{"compound": "Pd4AuZn3", "space_group": "P4/mmm", "method": "r2SCAN", "formation energy [eV per atom]": -0.50}
{"compound": "C12H14CoLiN10O2", "space_group": "C2/c", "method": "r2SCAN+rVV10", "formation energy [eV per atom]": -0.17}
{"compound": "EuYb2SbI3", "space_group": "P4/mmm", "method": "r2SCAN+rVV10", "formation energy [eV per atom]": -1.57}
{"compound": "Ba2La3Ti3NbO15", "space_group": "P3c1", "method": "HSE06", "formation energy [eV per atom]": -3.33}
{"compound": "FeRh12Pt3", "space_group": "P4/mmm", "method": "r2SCAN", "formation energy [eV per atom]": -0.04}
{"compound": "Sc2Pt2Ge3", "space_group": "Cmcm", "method": "r2SCAN", "formation energy [eV per atom]": -0.83}
{"compound": "CdAu2Al", "space_group": "P4/mmm", "method": "MACE-MPA-0 (machine-learned potential)", "remark": "doubtful: it relaxed to a cell whose proportions differ from the given one's by over 8%", "formation energy [eV per atom]": -0.20}
{"compound": "CdZnS2", "space_group": "P3m1", "method": "r2SCAN", "formation energy [eV per atom]": -0.86}